Simulation summary

When conduction-band electrons in SrNbO<sub>2</sub>N (space group Ima2) is calculated with r2SCAN + spin-orbit coupling (remark: The undoped crystal's own electrons and holes change the coefficient by 10 μV/K or more up to 10¹⁸ per cm³ at 900 K, and the second set's often at heavier doping and lower temperature too. Those values hang on the gap, and on giving electrons and holes the same relaxation time. r2SCAN usually makes a gap too narrow. HSE06 gives these bands a gap of 1.37 eV), the maximum S²σ/τ at room temperature is 9.6 ×10¹⁰ W/(m K² s), the maximum S²σ/τ at 600 K is 24 ×10¹⁰ W/(m K² s) and the maximum S²σ/τ at 900 K is 49 ×10¹⁰ W/(m K² s). When NiMn<sub>3</sub>Cr<sub>2</sub>(PO<sub>4</sub>)<sub>6</sub> (space group P1) is calculated with r2SCAN+U, the phosphorus 3p occupation number per atom is 1.0, the occupied P 3p band centre relative to the VBM is -6.24 eV, the oxygen 2p occupation number per atom is 5.0 and the occupied O 2p band centre relative to the VBM is -4.10 eV. When Nb3VN4 (space group P63/mmc) is calculated with DFT (r2SCAN), the shear modulus G is 207 GPa and the Young's modulus (Y) is 508 GPa. We ran r2SCAN+rVV10 on Pm-3m MgAg(110) on P-43m Cu3NbSe4(110) and found that its shortest nearest-neighbour distance across the interface is 2.54 Å and its dipole potential step across the interface is 0.35 eV. When a sheet of Hf2S3Te (space group C2/m) (1 layer) is calculated with rVV10, the cleavage energy E<sub>cl</sub> is 0.37 J/m^2. When Ca2H2Te (space group I4/mmm) is calculated with r2SCAN shifted to the HSE06 gap, the calculated offset of the absorption onset above the band gap is 0.83 eV, the direct absorption onset at α = 10 μm⁻¹ is 3.28 eV, the α<sub>direct</sub> at λ = 589 nm is 0.00 per μm and the theoretical maximum power conversion efficiency of a 0.5 μm thick solar cell from direct absorption is 6.0 %. We ran r2SCAN+SOC on a neutral Au vacancy in TiAuAl2 (space group P4/mmm) (32-atom cell) and found that its mean density of states in a window of roughly ±0.4 eV centred on E<sub>F</sub> is 0.507 states/eV per atom. We ran mBJ on SrTiO<sub>3</sub> (space group Imma) and found that its absorption edge at α = 10 μm⁻¹ is 3.609 eV, its reflectivity R(λ = 589 nm) is 16.18 %, its n(589 nm) is 2.346, its extinction coefficient k at 589 nm is 0.000, its n(193 nm) is 1.665 and its extinction coefficient k at 193 nm is 0.881. In the lab, SrTiO3 (Pm-3m) shows a refractive index of 2.49.